Calculated properties

1. Ti6Co7 (R-3m, #166): MACE-MPA-0 (machine-learned potential) unit-cell volume (hexagonal axes) 510.8 Å³, number of atoms in the cell 39, volume per atom 13.10 Å³
2. YIr (Pnma): DFT-r2SCAN volume of the conventional unit cell 174.9 Å³, number of formula units Z 4
3. wurtzite LiBr (P63mc, #186): PBE+D3 unit cell volume 96.91 Å³, number of formula units Z 2
4. KHSO4 (P21/c, #14): DFT-PBEsol unit cell volume 398.3 Å³, number of formula units Z 4
5. Al2AsSb (R3m, #160): DFT-PBEsol conventional cell volume (hexagonal axes) 312.6 Å³, number of formula units Z 3
6. orthorhombic CsPbBr3 (Pnma): CHGNet 0.3.0 (machine-learned potential) cell volume (20 atoms) 808.9 Å³
7. CS2 (Pbcn): r²SCAN+D3(BJ) conventional cell volume 316.2 Å³, number of formula units Z 4
8. chalcopyrite BeSiP2: DFT-r2SCAN cell volume V (16 atoms) 267.0 Å³
9. fcc Ca (Fm-3m): r²SCAN+D3(BJ) cell volume 169.5 Å³, number of atoms in the cell 4
10. InAl2P2Sb (Imm2, #44): DFT-r2SCAN volume of the conventional unit cell 298.0 Å³, number of formula units Z 2, volume per atom 24.83 Å³
11. Sc3Ge2Cl (P-3m1): AM05 volume of the conventional unit cell (Z = 1) 123.2 Å³
12. Be8GeSi8Sb15 (C2, #5): HSEsol unit-cell volume (Z = 2) 1503 Å³, volume per atom 23.48 Å³